Simulation summary

r2SCAN run on CaPdP (space group I41md) finished: reflectivity for light of wavelength 450 nm = 37 %, reflectivity for light of wavelength 550 nm = 47 %, reflectivity for light of wavelength 633 nm = 46 %, reflectivity for light of wavelength 650 nm = 47 %
r2SCAN run on Sr2BiSnO6 (space group P21/c) finished: CIELAB lightness L* = 48, a* = -2, yellowness (b*) = 0.00, CIELAB chroma C* = 2
LDA run on VGe2 (space group P6222), (0001)-plane biaxial strain: +2% (remark: doubtful: the average over energy may be far from the value at the Fermi level itself, and can even change the other way) finished: density of states within about 0.2 eV of the Fermi energy = 0.602 states/eV per atom
HSE06 + SOC run on KAuSe (space group Cmcm), conduction-band electrons finished: thermoelectric power at 900 K and a carrier density of 1e+18 cm⁻³ = -601 uV/K, thermoelectric power at 900 K and a carrier density of 1e+19 cm⁻³ = -404 uV/K, thermoelectric power at 900 K and a carrier density of 1e+20 cm⁻³ = -218 uV/K, thermoelectric power at 900 K and a carrier density of 1e+21 cm⁻³ = -108 uV/K
r2SCAN run on Sc3Al2N5 (space group R-3m), +3% biaxial strain in the (0001) plane, other dimensions held finished: lowest Γ-point phonon frequency excluding acoustic modes (imaginary reported as negative) = 111.8 cm^-1
r2SCAN+rVV10 shifted to the HSE06 gap run on Sr2SnSe3 (space group C2/c) finished: index of refraction at 589 nm approximately perpendicular to the bc-plane = 2.90, refractive index (589 nm, 3° from c) = 2.91, refractive index for 589 nm light polarised parallel to the b-axis = 3.94
HSE06 run on SrIn2P2 (space group P21/m) finished: calculated lowest direct bandgap = 1.00 eV, calculated band gap with SOC = 1.00 eV
PBEsol run on BaZrAsPO8 (space group Cm), (001)-plane biaxial strain: -1.6% (remark: without LO-TO splitting) finished: ω_max(Γ) = 1126 cm^-1
r2SCAN+rVV10 run on Ca2LaCu4Ga2 (space group C2/m), v(Ca)× defect, 27 atoms per supercell, pure elements as reference finished: formation enthalpy = 2.32 eV
r2SCAN run on HfNiSi (space group Pnma) finished: interband ε2 at 3 eV = 15, interband ε2 at 5 eV = 9.1
r2SCAN run on CaSi on Si(001), with segregated Ir finished: specific interfacial energy = 0.40 J m⁻²
DD-RSH-CAM run on orthorhombic SiSe2 (space group Ibam), Br on Se's site finished: zero-phonon energy for hole capture at a centre of charge 0 = 2.00 eV, dFC (hole capture, initial charge state 0) = 1.12 eV, avg. phonon energy (h⁺ capture at q = 0) = 21 meV, lower limit of the Huang-Rhys parameter for hole capture at q = 0 = 54.3, classical hole capture barrier (q = 0) = 0.17 eV, PL band maximum ħω_max for radiative capture of a VBM hole in charge state 0 = 0.87 eV
r2SCAN+rVV10 run on dysprosium dihydride (111) covered by AuSn(0001) finished: shortest interfacial contact distance = 2.82 Å
HSE06 run on RbBC4N4 (space group I41/a) finished: calculated bandgap = 7.87 eV
r2SCAN with HSE06 band edges run on Sm on Ga2AsSb(001) (remark: this method failed a lab check: a barrier's change between two contacts on one III–V crystal; this method failed a lab check: a barrier's change between two nitrides or other such compounds on Si or Ge; 4f levels left out) finished: n-type Schottky barrier height = -0.285 eV, p-type Schottky barrier height = 0.697 eV
r2SCAN+U run on CaMnO2 (space group R-3m) finished: average spin moment per Mn atom including induced moments = 5 Bohr magnetons
HSE06 run on SrSiN2 (space group P21/c), (110) surface, outermost layer N, subsurface Si, N and Sr, from the bulk band edges finished: surface ionization potential = 4.84 eV
r2SCAN + SOC run on jervisite (NaScSi2O6), conduction-band electrons (remark: The electrons are so heavy that they may hop rather than move in bands, which the calculation assumes) finished: thermoelectric power at 900 K and a carrier density of 1e+18 cm⁻³ = -843 uV/K, thermoelectric power at 900 K and a carrier density of 1e+19 cm⁻³ = -645 uV/K, thermoelectric power at 900 K and a carrier density of 1e+20 cm⁻³ = -446 uV/K, thermoelectric power at 900 K and a carrier density of 1e+21 cm⁻³ = -246 uV/K
DD-RSH-CAM run on Cd3Te2Se (space group Cc), interstitial H finished: (1-/1+) CTL above the VBM = 1.56 eV, (1-/1+) CTL below the CBM = 0.31 eV
r2SCAN+rVV10 run on lanthanum hafnate (110) covered by copper niobium sulfide (110) finished: shortest interfacial contact distance = 1.91 Å
r2SCAN+rVV10 run on Sn3S4 (space group C2/m) finished: single-crystal elastic constant C11 = 78.2 GPa, single-crystal elastic constant C12 = 39.6 GPa, single-crystal elastic constant C13 = 22.7 GPa, single-crystal elastic constant C22 = 114 GPa, single-crystal elastic constant C23 = 23.9 GPa, single-crystal elastic constant C33 = 42.1 GPa
r2SCAN run on La2RuIn (space group Cmcm) finished: volume per atom = 28.9 Å³ per atom
r2SCAN run on Rh4AgZn5 (space group P4/mmm) finished: bare conduction-electron plasma energy Ep = 5.70 eV, minimum Drude plasma frequency over polarization directions = 4.71 eV, LSPR quality factor −ε′/ε″ (λ = 633 nm) = 0.16, αs (opaque sample) = 37 %, visible light transmittance of a 10 nm film = 26 %, spectral width of the indefinite-permittivity range = 0.00 eV
r2SCAN run on MoNi9Ga2 (space group P4/mmm) finished: shear modulus = 98 GPa, Young's modulus = 255 GPa